Computed values

SevenNet-0 (machine-learned potential) predicts that PtZn7 (Fm-3m, No. 225) has a unit-cell volume of 461.0 Å³ and a number of atoms in the cell of 32.
GGA-PBEsol gives hydrophilite (CaCl2) a unit-cell volume (Z = 2) of 163.6 Å³ and a volume per atom of 27.26 Å³.
SevenNet-0 (machine-learned potential) gives YGa (Cmcm) a unit-cell volume (Z = 4) of 193.1 Å³.
LDA gives BiTeF (P63mc, No. 186) a unit-cell volume of 152.2 Å³, a number of atoms in the cell of 6 and a volume per atom of 25.36 Å³.
SevenNet-0 (machine-learned potential) predicts that SrSi2 (P4132) has a unit-cell volume (Z = 4) of 282.9 Å³.
r²SCAN gives NaIrCdH6 (F-43m, No. 216) a unit-cell volume (Z = 4) of 335.5 Å³.
GGA-PBE gives RbCrBr3 (Pm-3m) a unit-cell volume (5 atoms) of 150.1 Å³.
r²SCAN gives YScAl2 (Fm-3m, No. 225) a unit-cell volume of 340.0 Å³, a number of formula units Z of 4 and a volume per atom of 21.25 Å³.
HSE gives Ba2SrSnO (P4/mmm, No. 123) a unit-cell volume (5 atoms) of 154.5 Å³ and a volume per atom of 30.90 Å³.
vdW-DF predicts that K5H4Br (R-3m, No. 166) has a unit-cell volume (hexagonal axes, Z = 3) of 810.7 Å³.
r2SCAN+U gives Rb2SrNpO4 (P2/m, No. 10) a unit-cell volume (8 atoms) of 149.9 Å³.
mBEEF gives ordered Sr0.25Ca0.75Cl2 (Pm-3m, No. 221) a unit-cell volume (12 atoms) of 321.9 Å³ and a volume per atom of 26.82 Å³.
MACE-MPA-0+D3(BJ) (machine-learned potential) gives Cu2TeBr6 (R-3) a unit-cell volume (hexagonal axes, 27 atoms) of 759.0 Å³ and a volume per atom of 28.11 Å³.
r2SCAN+rVV10 predicts that Na3B3O4(OH)4 (Cc, No. 9) has a unit-cell volume of 662.4 Å³ and a number of atoms in the cell of 72.
SevenNet-0+D3(BJ) (machine-learned potential) predicts that GaS (R-3m, No. 166) has a unit-cell volume (hexagonal axes, 12 atoms) of 259.9 Å³.
GGA-PBE predicts that ordered W0.5Mo0.5Se3 (P4/mmm, No. 123) has a unit-cell volume (8 atoms) of 241.8 Å³.
r²SCAN gives ZnTe a unit-cell volume of 228.7 Å³ and a number of formula units Z of 4.
GGA-PBEsol predicts that Ti3PtSi4 (Pm, No. 6) has a unit-cell volume of 115.8 Å³ and a number of formula units Z of 1.
r²SCAN gives SrSm2O4 (Fd-3m, No. 227) a unit-cell volume (56 atoms) of 1004 Å³.
r2SCAN+U predicts that SrCu3O4 (Pm-3n, No. 223) has a unit-cell volume of 183.2 Å³ and a number of atoms in the cell of 16.
r²SCAN gives rh-In2O3 a unit-cell volume (hexagonal axes, Z = 6) of 382.5 Å³.
r²SCAN gives Sc9B (P6322, No. 182) a unit-cell volume of 472.0 Å³ and a number of atoms in the cell of 20.
r²SCAN gives Hg3Zn2Te5 (I-4m2, No. 119) a unit-cell volume of 651.3 Å³, a number of formula units Z of 2 and a volume per atom of 32.56 Å³.
r²SCAN gives AlHf4N3 (P63/mmc, No. 194) a unit-cell volume of 217.4 Å³ and a number of atoms in the cell of 16.